AlIn3Li4Si4 in P-43m, no. 215 | G0W0@r2SCAN (with r2SCAN's spin-orbit coupling added) | calculated G0W0+SOC direct band gap: 0.78 eV | calculated minimum direct gap minus fundamental gap from G0W0 with spin-orbit coupling: 0.02 eV
AgRb2S4Ta in Fddd, no. 70 | G0W0@r2SCAN (with r2SCAN's spin-orbit coupling added) | calculated G0W0+SOC direct band gap: 4.25 eV | calculated minimum direct gap minus fundamental gap from G0W0 with spin-orbit coupling: 0.00 eV